Computed values

Crystal & Symmetry & Functional & Maximum clamped-ion Pockels coefficient [pm/V] \\
\hline
Bi4GeS7 & Cm & r2SCAN and r2SCAN+rVV10 & 2.16 \\
K2ZnCl4 & Pna21 & r2SCAN and r2SCAN+rVV10 & 0.02 \\